DFT results

Mn3RhPt4 (Cmmm, No. 65) / DFT (r2SCAN) / magnetization 0.45 T / Fermi-level spin polarization -15 %
ordered MnCd0.5Zn0.5O2 (I-42m, No. 121) / DFT-PBEsol (remark: not the ground state) / formation enthalpy -1.21 eV atom⁻¹
AgZn5 (Cmmm, No. 65), -1.2% biaxial strain in the (001) plane / DFT (r2SCAN) / a-axis lattice constant 3.823 angstrom / length of lattice vector b 11.69 angstrom / unit cell dimension c 3.885 angstrom / calculated density 8.319 g cm⁻³ / mean nearest-neighbour distance 2.686 angstrom / min. Zn–1NN distance 2.658 angstrom
Ta4V2Ga3C3 (C2/c, No. 15) / DFT (r2SCAN) / Ta 5d orbital occupancy per atom 3.9 / occupied Ta 5d band center relative to the Fermi level -3.67 eV / V 3d orbital occupancy per atom 3.9 / occupied V 3d band center relative to the Fermi level -2.56 eV / Ga 4s orbital occupancy per atom 1.1 / occupied Ga 4s band center relative to the Fermi level -6.89 eV
Y3ONS2 (C2/m, No. 12), N-site vacancy / r²SCAN with HSE06 band edges (remark: further charges may be stable) / ε(3+/2+) − Ev 1.17 eV / Ec − ε(3+/2+) 2.07 eV / ε(2+/1+) − Ev 2.02 eV / Ec − ε(2+/1+) 1.21 eV
a-Ge0.32Te0.21Se0.28S0.19 / r²SCAN+rVV10 (remark: a learned potential made the glass) / mass density (ρ) 4.24 g cm⁻³
Ru3Ir5 (Pmm2, No. 25) / DFT (r2SCAN) / spectral reflectance R(λ) at 450 nm 71 % / spectral reflectance R(λ) at 550 nm 67 % / spectral reflectance R(λ) at 633 nm 65 % / spectral reflectance R(λ) at 650 nm 65 %
In5AlSb6 (Pm, No. 6) / r²SCANh / calculated bandgap energy 0.73 eV
FeIrO4 (I41md, No. 109) / r²SCAN+U / volume per atom 10.6 Å3/atom
Cr3B7O13F (F-43c, No. 219) / r²SCAN+U / electron band mass 35.00 m₀
ordered BeSn0.5Si0.5P2(100) surface (I-4, No. 82), 5.2 Å film / SCAN+rVV10 / surface ionization potential (IP) 5.00 eV
La2ZnO4 (Pnma, No. 62), free holes / r²SCAN + SOC / thermopower at room temperature for a doping level of 1e+18 cm⁻³ 695 μV K⁻¹ / thermopower at room temperature for a doping level of 1e+19 cm⁻³ 497 μV K⁻¹ / thermopower at room temperature for a doping level of 1e+20 cm⁻³ 302 μV K⁻¹ / thermopower at room temperature for a doping level of 1e+21 cm⁻³ 130 μV K⁻¹
Ni(NO3)2·6H2O (P-1) / r²SCAN+U+rVV10 / average QTAIM atomic volume of N 5.5 Å³ / average QTAIM atomic volume of H 1.7 Å³ / average QTAIM atomic volume of Ni 8.9 Å³ / average QTAIM atomic volume of O 15.0 Å³
ScMgNiIr (F-43m, No. 216) / DFT (r2SCAN) / partial DOS of Sc 3d states at EF per eV and Sc atom 0.31 / partial DOS of Ni 3d states at EF per eV and Ni atom 0.22 / partial DOS of Ir 5d states at EF per eV and Ir atom 0.18
orthorhombic BiSbSe3 / r²SCAN+rVV10 / slope of Eg versus pressure -120 meV/GPa / calculated derivative of the band gap with respect to ln V 3.23 eV / calculated dE_g^dir/d ln V 3.16 eV / bulk modulus −V(∂P/∂V) 26.9 GPa
Sc4OsCl4 (C2/c, No. 15), conduction electrons / r²SCAN + SOC (remark: The undoped crystal's own electrons and holes change the coefficient by 10 μV/K or more up to 10¹⁹ per cm³ at 600 K and up to 10²⁰ at 900 K, and the second set's often at heavier doping and lower temperature too. Those values, of which some even have their sign reversed, hang on the gap, and on giving electrons and holes the same relaxation time. r2SCAN usually makes a gap too narrow. HSE06 gives these bands a gap of 1.30 eV; The electrons are so heavy that they may hop rather than move in bands, which the calculation assumes) / thermopower at 600 K for a doping level of 1e+19 cm⁻³ -574 μV K⁻¹ / thermopower at 600 K for a doping level of 1e+20 cm⁻³ -398 μV K⁻¹ / thermopower at 600 K for a doping level of 1e+21 cm⁻³ -202 μV K⁻¹
CuHg2BS4 (I-4, No. 82), Hg-site vacancy, site 2c at 0 0.5 0.25 / r²SCAN with HSE06 band edges / ε(2+/2-) − Ev 0.23 eV / Ec − ε(2+/2-) 1.02 eV
MgAu3In5 (C2/c) / DFT (r2SCAN) / calculated Eg (with SOC) 0.00 eV
Ba4RhCuZn2 (P-6m2) / r²SCAN+rVV10 / unscreened free-electron (Drude) plasma energy 2.30 eV / plasmonic quality factor −ε1/ε2 at 633 nm 0.45 / total solar absorptance of an opaque surface 43 % / daylight transmittance of a 10 nm film 40 % / hyperbolic bandwidth 0.00 eV
Ba2GeP2 (P21/c) / HSE06 + SOC / intrinsic σ/τ along the most conductive axis at 600 K 0.0013 ×10¹⁸ per Ω m s / intrinsic σ/τ along the most conductive axis at 900 K 0.050 ×10¹⁸ per Ω m s / relaxation-time-normalized conductivity at 600 K (undoped, second-highest principal value) 0.00070 ×10¹⁸ per Ω m s / relaxation-time-normalized conductivity at 900 K (undoped, second-highest principal value) 0.028 ×10¹⁸ per Ω m s / smallest eigenvalue of the σ/τ tensor at zero doping and 600 K 0.00053 ×10¹⁸ per Ω m s / smallest eigenvalue of the σ/τ tensor at zero doping and 900 K 0.017 ×10¹⁸ per Ω m s
CeGd3N4 (P2/c, No. 13) / hybrid DFT (HSE06) / calculated bandgap energy 0.00 eV
Ca3Pt7Au2 (R-3m, No. 166) / DFT (r2SCAN) / Bader partial charge averaged over Ca sites 1.46 e / Bader partial charge averaged over Pt sites -0.54 e / Bader partial charge averaged over Au sites -0.32 e
C11H8Br3HgN3O (C2/m, No. 12) / r²SCAN+rVV10 / average QTAIM atomic volume of Hg 24.3 Å³ / average QTAIM atomic volume of C 9.3 Å³ / average QTAIM atomic volume of O 17.5 Å³ / average QTAIM atomic volume of N 13.8 Å³ / average QTAIM atomic volume of H 6.2 Å³ / average QTAIM atomic volume of Br 37.7 Å³
AgBGeO4 (I-4) / hybrid DFT (HSE06) / calculated bandgap energy 3.69 eV
ordered In0.5Ga1.5O3 (Cm, No. 8) / hybrid DFT (HSE06) / volume per atom 11.4 Å3/atom
Y2Au4Al (R-3m) / DFT (r2SCAN) / real dielectric function ε1(633 nm) -3.3 / ε″(633 nm) 13
CuScHfS4 (Imma, No. 74), Sc-site vacancy, in the growth that favours it most / r²SCAN with HSE06 band edges (remark: further charges may be stable) / E_form at the VBM (q = +1) 2.63 eV / E_form at the VBM (q = -1) 3.33 eV / E_form at the VBM (q = -3) 3.65 eV
B2 CoAl / DFT (r2SCAN) / unscreened free-electron (Drude) plasma energy 4.22 eV / total solar absorptance of an opaque surface 49 % / daylight transmittance of a 10 nm film 29 % / mean imaginary part of the interband dielectric function from 800 to 2500 nm 22
LiIn2Se3I (Cm, No. 8) / DFT (LDA) (remark: doubtful: it includes the strain energy of another functional's geometry) / formation enthalpy -0.74 eV atom⁻¹
GdScS2I2 (Pmm2, No. 25) / r²SCAN+rVV10 / gadolinium electric field gradient (Vzz) -2.75 ×10²¹ V/m² / Gd-site field-gradient asymmetry parameter 0.10 / unsigned quadrupole coupling constant (QCC) of Gd 84.6 MHz / highest Gd NQR frequency 42.4 MHz / scandium electric field gradient (Vzz) -0.91 ×10²¹ V/m² / Sc-site field-gradient asymmetry parameter 0.15
RbSnH (Ama2, No. 40) / hybrid DFT (HSE06) / calculated bandgap energy 1.03 eV
SrAlF6 (R-3m, No. 166) / DFT (r2SCAN) / Al 3p orbital occupancy per atom 0.4 / occupied Al 3p band center relative to the Fermi level -3.04 eV / F 2p orbital occupancy per atom 5.6 / occupied F 2p band center relative to the Fermi level -1.81 eV